1. Fe₅₈Ta₁₆B₂₆ metallic glass: DFT (r2SCAN) (remark: a learned potential made the glass; this method failed its lab check) vibrational thermal conductivity at 300 K 0.57 W/mK
2. amorphous Co77B18Ta5: DFT (r2SCAN) (remark: a learned potential made the glass; this method failed its lab check) vibrational thermal conductivity at 300 K 0.84 W/mK
3. amorphous Fe74Si14Zr12: DFT (r2SCAN) (remark: a learned potential made the glass; this method failed its lab check) vibrational thermal conductivity at 300 K 0.75 W/mK
4. Zr₆₆.₇Fe₃₃.₃ metallic glass: DFT (r2SCAN) (remark: a learned potential made the glass; this method failed its lab check) vibrational thermal conductivity at 300 K 0.63 W/mK
5. Fe₇₂Nb₁₆B₁₂ metallic glass: DFT (r2SCAN) (remark: a learned potential made the glass; this method failed its lab check) vibrational thermal conductivity at 300 K 0.81 W/mK
6. Co₆₆Si₂₀B₁₄ metallic glass: DFT (r2SCAN) (remark: a learned potential made the glass; this method failed its lab check) vibrational thermal conductivity at 300 K 0.88 W/mK